Formula; Space group; Case; Method; Remark; Result
Bi13O20; I23; (100) surface, ending in 2 O over Bi2O2, from the bulk band edges; r2SCAN; -; surface ionisation energy 4.94 eV
SrF2(110) (Fm-3m) on top of Zn2SnO4(001) (Imma) [spinel (100)]; -; -; r2SCAN+rVV10; -; "ideal work of separation (W_sep) 1.29 J/m2; minimum atom–atom distance between film and substrate 2.03 angstrom; dipole potential step across the interface -0.779 eV"
Pt4In; I4/m, tetragonal; -; r2SCAN+SOC; doubtful: it includes the strain energy of another functional's geometry; heat of formation -0.26 eV/atom
Tl3BSe3; P2_1/m, monoclinic; B_{i}; r2SCAN+rVV10 with HSE06 band edges; further charges may be stable; "unpaired electron count at charge +1 0.00; unpaired electron count at charge 0 1; unpaired electron count at charge -1 0.00"